Calculated properties

## Co2Cu7 [P-31m]
PBEsol+DMFT results
electronic heat capacity coefficient γ: 68.463 mJ/(mol K²)

## TiCu2Ga [Fm-3m]
PBEsol+DMFT results
electronic heat capacity coefficient γ: 4.580 mJ/(mol K²)

## ZrNiGe [Pnma]
PBEsol+DMFT results
electronic heat capacity coefficient γ: 1.695 mJ/(mol K²)

## HfPtNiCu [Pmmm]
PBEsol+DMFT results
electronic heat capacity coefficient γ: 8.276 mJ/(mol K²)

## PtNi7 [Cmmm], under biaxial strain of +0.8% in the (001) plane
PBEsol+DMFT results
electronic heat capacity coefficient γ: 125.44 mJ/(mol K²)

## Ti3Mo3Ge2Si [P-62m]
PBEsol+DMFT results
electronic heat capacity coefficient γ: 21.582 mJ/(mol K²)

## TiNiGa [I4mm]
PBEsol+DMFT results
electronic heat capacity coefficient γ: 9.702 mJ/(mol K²)

## CoNi2Pd [P4/mmm], -2% biaxial strain in the (001) plane
PBEsol+DMFT results
electronic heat capacity coefficient γ: 96.76 mJ/(mol K²)

## LaRuAsO [P4/nmm]
PBEsol+DMFT results
electronic heat capacity coefficient γ: 3.000 mJ/(mol K²)

## RuCo2Al, (110) film, about 8 Å thick, with Pt for the outermost Al
PBEsol+DMFT results
electronic heat capacity coefficient γ: 48.04 mJ/(mol K²)

## Nb4GeSn3 [P-43m]
PBEsol+DMFT results
electronic heat capacity coefficient γ: 35.080 mJ/(mol K²)

## LaRh3Ga2 [P6/mmm]
PBEsol+DMFT results
electronic heat capacity coefficient γ: 8.184 mJ/(mol K²)